Computed values

According to DFT-PBEsol, BaCuTiH$_6$ in F$\bar{4}$3m has a cell volume V of 434.6 Å³, a number of atoms in the cell of 36 and a volume per atom of 12.07 Å³. At the AM05 level, CaAgO2 in C2/m shows a unit cell volume (Z = 4) of 212.0 Å³. According to N12-SX, tantalum monophosphide (TaP) in P$\bar{6}$m2 has a conventional cell volume (Z = 1) of 31.43 Å³ and a volume per atom of 15.71 Å³. According to DFT-r2SCAN, KCeNi$_2$P$_2$ in P$\bar{3}$m1 has a cell volume V (6 atoms) of 118.0 Å³. At the DFT-r2SCAN level, AgLi in P4/mmm shows a unit-cell volume of 31.12 Å³ and a number of formula units Z of 1. According to HISS+SOC, Pb$_5$S$_4$Se in R$\bar{3}$m has a cell volume (hexagonal axes) of 799.5 Å³, a number of atoms in the cell of 30 and a volume per atom of 26.65 Å³. According to SevenNet-0 (machine-learned potential), Ag2YAuCl6 in Fm-3m has a unit cell volume of 1167 Å³, a number of formula units Z of 4 and a volume per atom of 29.18 Å³. According to BLYP, Ag in Fm-3m has a cell volume V (4 atoms) of 77.65 Å³. At the DFT-PBEsol level, As3SbSeTe5 in Cm shows a unit cell volume of 548.3 Å³ and a number of formula units Z of 2. According to DFT-r2SCAN, BaB4O7 in C2 has a conventional cell volume of 213.8 Å³ and a number of formula units Z of 2. According to DFT-r2SCAN, UFe6Ga6 in Immm has a unit cell volume (26 atoms) of 372.6 Å³. At the r2SCAN+rVV10 level, KMgP in P4/nmm shows a unit-cell volume of 147.5 Å³, a number of formula units Z of 2 and a volume per atom of 24.58 Å³. According to r2SCAN+U, Cu$_2$Au$_2$TiO$_4$ in P2$_1$ has a cell volume of 882.7 Å³ and a number of atoms in the cell of 72. According to PET-OMat-S (machine-learned potential), potassium monoferrite (KFeO$_2$) in Fd$\bar{3}$m (remark: not the ground state) has a cell volume (Z = 8) of 642.6 Å³. At the DFT (LDA) level, LuNbSi in P4/nmm shows a unit cell volume of 112.4 Å³ and a number of formula units Z of 2. According to DFT-HSE06, Sc$_2$ZnGeN$_4$ in I$\bar{4}$ has a volume of the conventional unit cell (16 atoms) of 205.6 Å³ and a volume per atom of 12.85 Å³. According to r2SCAN+rVV10, Sn$_4$Se$_7$ in R$\bar{3}$ has a cell volume V (hexagonal axes, 66 atoms) of 1776 Å³ and a volume per atom of 26.91 Å³. At the PET-OMat-S (machine-learned potential) level, Li$_3$Sn in Fm$\bar{3}$m shows a cell volume (Z = 4) of 284.2 Å³ and a volume per atom of 17.76 Å³. At the DFT-PBE level, ScGa$_2$AlO$_6$ in R3 shows a unit cell volume (hexagonal axes, 30 atoms) of 303.0 Å³ and a volume per atom of 10.10 Å³. At the r2SCAN+D3(BJ) level, SnPt$_3$Se$_8$ in P$\bar{3}$m1 shows a unit-cell volume of 267.3 Å³ and a number of formula units Z of 1. At the r2SCAN+D3(BJ) level, C$_{12}$H$_4$F$_4$I$_2$O$_2$ in P$\bar{1}$ shows a unit cell volume of 330.0 Å³ and a number of atoms in the cell of 24. According to optB88-vdW, HfTi3O8 in C222 has a unit-cell volume (24 atoms) of 292.1 Å³. At the r2SCAN+rVV10 level, K$_2$IrBr$_4$F$_2$ in C2/m shows a unit cell volume of 459.0 Å³ and a number of atoms in the cell of 18. At the SCAN+rVV10 level, ZrNb$_2$W$_3$ in P4/mmm shows a unit-cell volume (6 atoms) of 102.8 Å³ and a volume per atom of 17.14 Å³.